Calculated properties

Formula; Space group; Case; Theory; Result
Mg2ZnSe2S; No. 36; magnesium vacancy; r²SCAN with HSE06 band edges; full width at half maximum of the emission band at 300 K for electron capture at charge -1 0.39 eV
Bi4Sc4Se8TeS3; Pm; -; r²SCAN+D3(BJ); hole effective mass (harmonic mean over directions) 0.530 mₑ
K2LiCeCl6; No. 14; -; r²SCAN+U; net magnetic moment μ 0.10 μB per atom
Na2CdTiF8; No. 65; -; r²SCAN; "distance to the convex hull 62 meV atom⁻¹; cohesive energy 4.41 eV per atom; density 3.54 g/cm³"
Sc3Mg2In; P-3m1; -; r²SCAN; atomic volume 22.7 Å³ per atom
BaLaAgTe2Se; No. 63; mobile holes (h⁺); HSE06 with spin–orbit coupling; "thermopower at 600 K for a doping level of 1e+18 cm⁻³ 572 μV/K; thermopower at 600 K for a doping level of 1e+19 cm⁻³ 376 μV/K; thermopower at 600 K for a doping level of 1e+20 cm⁻³ 193 μV/K; thermopower at 600 K for a doping level of 1e+21 cm⁻³ 60 μV/K"
Ba3GeO5; No. 160; -; r²SCAN; "effective mass of holes in the a–b plane 19 mₑ; m*_h,∥c 2.8 mₑ"
SrCaRhGa; No. 160; -; r²SCAN+rVV10; "interband contribution to ε_2 at 3 eV 4.8; interband contribution to ε_2 at 5 eV 2.6"